MACE-MPA-0 (machine-learned potential) run on Pd₅Cd intermetallic (space group P4/mmm) finished: volume = 16.1 Å³ per atom
DFT-r2SCAN run on C15H12FN3O (space group P21) finished: r2SCAN gap without the coupling = 2.91 eV
DFT-r2SCAN run on hafnium titanium aluminum carbide (HfTi₂AlC) (space group P4/mmm) finished: field gradient Vzz (C) = 0.33 ×10²¹ V/m², field gradient's asymmetry (C) = 0.00
r2SCAN+rVV10 run on Rb2(SH)Br (space group P21/m) finished: net moment = 0.00 μB per atom
DFT-r2SCAN run on Zr₂RuPdBi₂ intermetallic (space group I4̄2d), absolute temperature 600 K finished: median free path (heat carriers) = 35 nm, median speed (heat carriers) = 2.2 km/s, median lifetime (heat carriers) = 14 ps
DFT-r2SCAN run on Ba₂PdAu₇ intermetallic (space group P4̄m2) finished: density = 12.4 g/cm³
DFT-r2SCAN run on calcium lanthanum iridium oxide (Ca₂LaIrO₆) (space group P2₁/c) finished: log moment slope with log volume = 0.05, hydrostatic bulk modulus = 128 GPa
r2SCAN+rVV10 run on AlTe (space group P63/mmc) finished: energy of formation = -0.44 eV per atom
PET-OMat-S+D3(BJ) (machine-learned potential) run on Hf₃Zr₂SSe₉ (space group P3m1) finished: elastic constant C44 = 17.15 GPa, Poisson's ratio (Hill average) = 0.215
r2SCAN+rVV10 run on SbS2 (space group C2/m), (31-1) surface, ending in S over Sb finished: outer atoms move out from slab middle (S) = -0.03 Å
DFT-r2SCAN run on vanadium manganese silicide (V₅MnSi₂) (space group P4̄m2) finished: nearest neighbours (V–V) = 2.30 Å, nearest neighbours (V–Mn) = 2.32 Å, nearest neighbours (V–Si) = 2.58 Å
DFT-r2SCAN run on lithium calcium iodide (Li₂CaI₄) (space group C2/m) finished: hole mass (harmonic mean over directions) = 0.861 m_e